Within r2SCAN+D3(BJ), Al4S3Se (Cm) (in the Ga4SeS3 lattice) is found to have a minimum optical phonon frequency ω_min at the Γ point (imaginary modes negative) of 76.05 1/cm.
F6KTa (R-3m) was studied in r2SCAN meta-GGA, where its minimum optical phonon frequency ω_min at the Γ point (imaginary modes negative) equals -47.10 1/cm, its direction-averaged optical dielectric constant equals 2.089, its directionally averaged long-wavelength refractive index equals 1.445 and its birefringence (ne − no) equals 0.016.
Within r2SCAN meta-GGA, Ga2Al2P3Sb (R3m) (+6.75% shear strain between [0001] and [1-100]) is found to have a minimum optical phonon frequency ω_min at the Γ point (imaginary modes negative) of 49.53 1/cm.
Within r2SCAN meta-GGA, MoN (P63/mmc) (under biaxial strain of -1.2% in the (10-10) plane) is found to have a minimum optical phonon frequency ω_min at the Γ point (imaginary modes negative) of 117.0 1/cm.
B4P5Sb (R3m) was studied in PET-MAD-S 1.6 (machine-learned potential), where its minimum optical phonon frequency ω_min at the Γ point (imaginary modes negative) equals 46.49 1/cm.
Within DFT (PBEsol), KN3 (R-3m) (+2.25% shear strain between [1-100] and [11-20]) is found to have a minimum optical phonon frequency ω_min at the Γ point (imaginary modes negative) of 125.3 1/cm, a direction-averaged optical dielectric constant of 2.227 and a directionally averaged long-wavelength refractive index of 1.492. In the lab, unstrained KN3 (I4/mcm) shows an electronic permittivity of 2.3.
Bi2CdK2Sn (P3m1) was studied in r2SCAN meta-GGA, where its minimum optical phonon frequency ω_min at the Γ point (imaginary modes negative) equals 17.87 1/cm.
Within PET-OMAD-S (machine-learned potential), Cu4MgP2 (P42/mnm) is found to have a minimum optical phonon frequency ω_min at the Γ point (imaginary modes negative) of 73.15 1/cm.
Within rVV10, PtSeTe (P-3m1) (-2.25% uniaxial strain along [1-100], other dimensions held) is found to have a minimum optical phonon frequency ω_min at the Γ point (imaginary modes negative) of 34.91 1/cm.
Within rVV10, Br2Sn (C2/m) is found to have a minimum optical phonon frequency ω_min at the Γ point (imaginary modes negative) of 24.28 1/cm.
Within SOGGA11, Ag3PS4 (P-43m) (under biaxial strain of +0.5% in the (111) plane) is found to have a minimum optical phonon frequency ω_min at the Γ point (imaginary modes negative) of 18.96 1/cm.
Within DFT (PBEsol), Be3MgSeTe3 (R3m) (uniaxial strain ε = -1.6% along [0001]) is found to have a minimum optical phonon frequency ω_min at the Γ point (imaginary modes negative) of 33.37 1/cm.
Within DFT (PBEsol), SbScSe (I4/mmm) (in the ScAsSe lattice) is found to have a minimum optical phonon frequency ω_min at the Γ point (imaginary modes negative) of -51.81 1/cm.
CdF6Sn (Fm-3m) (in the CaSnF6 lattice) was studied in r2SCAN meta-GGA, where its minimum optical phonon frequency ω_min at the Γ point (imaginary modes negative) equals 17.23 1/cm, its direction-averaged optical dielectric constant equals 1.988, its directionally averaged long-wavelength refractive index equals 1.410 and its birefringence (ne − no) equals 0.000.
Within r2SCAN meta-GGA, CsGeI6Sb (P312) (at 3 GPa) is found to have a minimum optical phonon frequency ω_min at the Γ point (imaginary modes negative) of -27.28 1/cm.
rock-salt CCr (under biaxial strain of -1.6% in the (110) plane) was studied in PET-OMat-S (machine-learned potential), where its minimum optical phonon frequency ω_min at the Γ point (imaginary modes negative) equals 412.8 1/cm.
AgInSe2 (R-3m) (uniaxial strain ε = +1.5% along [1-100]) was studied in DFT (PBEsol), where its minimum optical phonon frequency ω_min at the Γ point (imaginary modes negative) equals 44.22 1/cm.
BiF3 (Cmcm) was studied in PBEsol+D3(BJ), where its minimum optical phonon frequency ω_min at the Γ point (imaginary modes negative) equals 52.44 1/cm.
CuGa2LiS2Se2 (C2) was studied in PET-OMAD-S+D3(BJ) (machine-learned potential), where its minimum optical phonon frequency ω_min at the Γ point (imaginary modes negative) equals 66.76 1/cm.
Bi2CuZr6 (P-62m) was studied in DFT (PBEsol), where its minimum optical phonon frequency ω_min at the Γ point (imaginary modes negative) equals 76.68 1/cm.
Mg2Sc2Ag3 (R-3m) was studied in DFT (PBEsol), where its minimum optical phonon frequency ω_min at the Γ point (imaginary modes negative) equals 65.49 1/cm, its phonon contribution to the basal-plane electrical resistivity at 300 K equals 33.98 micro-ohm cm, its ρc (phonon-limited, 300 K) equals 20.76 micro-ohm cm, its dimensionless electron–phonon coupling λel-ph equals 0.267 and its electron mean free path λ (300 K) equals 6.990 nm.
SeTi (P-6m2) was studied in r2SCAN meta-GGA, where its minimum optical phonon frequency ω_min at the Γ point (imaginary modes negative) equals 254.8 1/cm.
chalcopyrite CdP2Sn (under +3% shear between [110] and [001]) was studied in r2SCAN meta-GGA, where its minimum optical phonon frequency ω_min at the Γ point (imaginary modes negative) equals 59.66 1/cm.
Within DFT (PBEsol), Cs3KRb2Au3F3 (Cm) is found to have a minimum optical phonon frequency ω_min at the Γ point (imaginary modes negative) of 23.44 1/cm.
Within PET-OMat-S (machine-learned potential), Sr2TiSnO6 (I4/m) is found to have a minimum optical phonon frequency ω_min at the Γ point (imaginary modes negative) of -45.19 1/cm.
Within r2SCAN meta-GGA, In2O4Sr (P21) is found to have a minimum optical phonon frequency ω_min at the Γ point (imaginary modes negative) of 45.59 1/cm, a direction-averaged optical dielectric constant of 4.005 and a directionally averaged long-wavelength refractive index of 2.001.
Within SevenNet-l3i5 (machine-learned potential), AgCuF6 (R-3) is found to have a minimum optical phonon frequency ω_min at the Γ point (imaginary modes negative) of 36.19 1/cm.
Within HSE06 hybrid DFT, NTi2Zn (P63/mmc) (under biaxial strain of +1% in the (0001) plane) is found to have a minimum optical phonon frequency ω_min at the Γ point (imaginary modes negative) of 85.87 1/cm.
AlBaRhZr (F-43m) was studied in PET-OMat-S (machine-learned potential), where its minimum optical phonon frequency ω_min at the Γ point (imaginary modes negative) equals 85.54 1/cm.
Within PET-OMAD-S (machine-learned potential), Cu2GaInSe2Te2 (P1) is found to have a minimum optical phonon frequency ω_min at the Γ point (imaginary modes negative) of 52.00 1/cm.
Within r2SCAN+D4, SrCu2O2 (I41/amd) (+0.8% uniaxial strain along [110]) is found to have a minimum optical phonon frequency ω_min at the Γ point (imaginary modes negative) of 55.92 1/cm and a directionally averaged long-wavelength refractive index of 2.362.
Ru2WZn (Fm-3m) (at 7.5 GPa) was studied in PET-OMat-S (machine-learned potential), where its minimum optical phonon frequency ω_min at the Γ point (imaginary modes negative) equals 140.5 1/cm.